First-principles data

With r²SCAN, we obtain for Bi2 Hf3 Pd4 Sb2 (I-42m) (temperature: 300 K) a cubic forces at classical thermal displacements percent of harmonic of 15, a four phonon percent of heat carrying phonons scattering of 3 and a tunnelling percent of conductivity of 2.
Calculations on Ge1 Te6 Ti1(100) surface (C2/m) (2 Te termination above 2 Te and Te, from the bulk band edges) with r²SCAN+rVV10 yield a surface ionization energy of 4.91 eV.
Calculations on As3 Co2 Na1 O10 (P-1) with r²SCAN+U yield a shear modulus of 35.3 GPa, a Young's modulus of 91.0 GPa, a Poisson ratio of 0.29, a density of 4.37 g/cm³, a hydrostatic bulk modulus of 68.9 GPa and a universal anisotropy index of 0.68.
Calculations on In1 La3 Te2 (Immm) with r²SCAN+rVV10 yield a net moment of 0.00 μB/atom.
Calculations on Cu1 O8 Pt1 Ru2 (Immm) with GGA-PBEsol yield a lowest optical phonon at the zone centre (negative if imaginary) of 63.89 cm⁻¹.
Calculations on BiGaO3(010) with a trigonal SiO2(10-10) overlayer with r²SCAN+rVV10 yield a shortest distance across of 1.61 Å.
Calculations on ordered CdGe0.5Si0.5N2 (I-4) with r²SCAN+D3(BJ)-ATM yield a mean electron mass of 0.23 m_e.
Calculations on CuNb2O6 (Pbcn) with HSE yield a calculated band gap of 3.79 eV. When CuNb2O6 (phase not stated) is measured, the band gap is 1.9 eV.
Calculations on ordered In0.5Ga0.5Sb (P2/m) (in the unit cell of InAuSb2) with mBEEF (remark: doubtful) yield a mean Fermi velocity of 8.742 10⁵ m/s.
With r²SCAN, we obtain for SrBiCuS3 (P21/m) a volume of 23.7 Å³/atom.
With HSE, we obtain for Al1 Ga2 Ir3 (P4/mmm) (+1.5% (001) biaxial strain) a volume of 13.9 Å³/atom.
Calculations on Au7 Pd4(010) surface (P-1) (thickness t = 9.7 Å) with r²SCAN yield a density of states within about 0.2 eV of the Fermi level of 0.370 states/eV per atom.
Calculations on Rh2 Si1 Ta1 (I4/mmm) with r²SCAN yield an absorption of a small sphere in water (400 to 700 nm) of 9.6 μm²/μm³ and an absorption of a small sphere in water (700 to 1350 nm) of 4.5 μm²/μm³.
Calculations on Mo5 Nb3 (Amm2) with r²SCAN+SOC yield a volume of 16.4 Å³/atom.
Calculations on P-3m1 PtTe2(0001) on I222 Ag2BaSnS4(010) with r²SCAN+rVV10 with HSE06 band edges (remark: this method failed a lab check: a barrier's change between two metals on one substrate) yield an electron barrier of 0.547 eV and a hole barrier of 0.773 eV.
With r²SCAN, we obtain for ordered Ga0.4Al0.6As0.6Sb0.4 (Imm2) (biaxially strained by +3% in the (001) plane, cell otherwise fixed) a lowest optical phonon at the zone centre (negative if imaginary) of 57.20 cm⁻¹.